First-principles data

formula; symmetry; case; theory; result
Nd2Ir7; R-3m; -; r2SCAN meta-GGA; ρ × λ (worst axis) 21.0 ×10⁻¹⁶ Ω m²
Ca2PdCuAl4; Amm2; -; r2SCAN meta-GGA; near-Fermi-level density of states (DOS, window half-width ≈ 0.2 eV) 0.365 states/eV per atom
silver indium sulfide; R-3m; -; r2SCAN meta-GGA; "11 component of the elastic stiffness tensor in Voigt notation 129 GPa; 12 component of the elastic stiffness tensor in Voigt notation 56.2 GPa; 13 component of the elastic stiffness tensor in Voigt notation 53.7 GPa; 33 component of the elastic stiffness tensor in Voigt notation 106 GPa; 44 component of the elastic stiffness tensor in Voigt notation 10.0 GPa; 14 component of the elastic stiffness tensor in Voigt notation 2.9 GPa"
SrCdCu2As2; P-3m1; -; r2SCAN meta-GGA; compression modulus 72 GPa
TaV4B6; Cmmm; -; r2SCAN meta-GGA; enthalpy of formation -0.87 eV/atom
dolomite-type SrSn(BO3)2; -; calculated at 600 K; r2SCAN meta-GGA; "phonon thermal conductivity in the a direction inside one 100 nm grain 3.5 W/m·K; grain-interior phonon thermal conductivity parallel to b at 100 nm grain size 3.5 W/m·K; c-axis lattice thermal conductivity of a single 100 nm grain 2.0 W/m·K"
Rb2CuVSe4; Fddd; -; r2SCAN+SOC; "spin splitting of the valence band 0.00 meV; coefficient α of the SOC-induced valence-band spin splitting 0.00 eV Å; conduction-band spin splitting Δc 0.00 meV; spin-splitting parameter α of the conduction band 0.00 eV Å"
B20 iron monosilicide; -; vanadium on the iron site, 1 of 16 replaced; SevenNet-0 (machine-learned potential); ΔE_sub 0.26 eV